DFT results

formula & space group & theory & result \\
\hline
C$_{16}$H$_{8}$F$_{3}$I$_{3}$N$_{2}$ & Pc, monoclinic & r2SCAN+rVV10 & unit-cell volume (64 atoms) 855.7 Å³ \\
BiSb$_{3}$S$_{3}$Te$_{3}$ & Cm, monoclinic & MACE-MPA-0+D3(BJ) (machine-learned potential) & volume of the unit cell (Z = 2) 562.8 Å³ \\